Calculated properties

Calculations on CaZnSbH in R-3m with r2SCAN meta-GGA yield a volume of the unit cell (hexagonal axes, 24 atoms) of 502.7 Å³.
With DFT-LDA, we obtain for wurtz-kesterite Ag$_2$S$_4$SiZn a volume of the unit cell (16 atoms) of 314.4 Å³.
With r2SCAN+rVV10, we obtain for AlGeLiSe$_4$ in I$\bar{4}$ a volume of the unit cell of 337.1 Å³, a number of formula units Z of 2 and a volume per atom of 24.08 Å³.
With SG4, we obtain for scandium indium telluride (ScInTe$_2$) in R$\bar{3}$m a volume of the unit cell (hexagonal axes) of 343.1 Å³ and a number of formula units Z of 3.
With r2SCAN meta-GGA, we obtain for the Ba-Mg-Ag-In compound Ba$_2$MgAg$_4$In$_3$ in P$\bar{4}$m2 a volume of the unit cell (10 atoms) of 269.1 Å³.
With r2SCAN meta-GGA, we obtain for the V-Ni-In compound VNi$_{14}$In in P4/mmm a volume of the unit cell (Z = 1) of 178.7 Å³.
With DFT (PBEsol), we obtain for C14 Be$_2$W in P6$_3$/mmc a volume of the unit cell of 123.3 Å³ and a number of atoms in the cell of 12.
With DFT (PBE), we obtain for cubic Br$_3$CsPb a volume of the unit cell of 217.0 Å³ and a number of formula units Z of 1.
Calculations on titanium tin phosphide (Ti$_2$SnP) in P6$_3$/mmc with DFT (PBEsol) yield a volume of the unit cell (8 atoms) of 140.5 Å³.
With HSE06 hybrid DFT, we obtain for titanium oxide (TiO$_2$) in P6$_3$/mmc a volume of the unit cell of 287.8 Å³ and a number of atoms in the cell of 12.
Calculations on the Ta-Al compound TaAl in Pm$\bar{3}$m with EAM (force field) yield a volume of the unit cell (Z = 1) of 36.20 Å³ and a volume per atom of 18.10 Å³.
With DFT (PBEsol), we obtain for chalcopyrite N$_2$NaP a volume of the unit cell (16 atoms) of 173.0 Å³.
With r2SCAN meta-GGA, we obtain for Sn3Si5 in Pmm2 a volume of the unit cell of 200.9 Å³ and a number of atoms in the cell of 8.
With DFT-LDA, we obtain for AlAsB$_2$GaN$_3$ in Pm a volume of the unit cell (Z = 1) of 80.61 Å³.
Calculations on Ba2Pt3AgSn4 in P-4m2 with r2SCAN meta-GGA yield a volume of the unit cell (Z = 1) of 247.1 Å³ and a volume per atom of 24.71 Å³.
Calculations on the Hf-Zr-Sn compound Hf$_3$Zr$_2$Sn$_2$ in C2/m with r2SCAN meta-GGA yield a volume of the unit cell of 309.8 Å³ and a number of atoms in the cell of 14.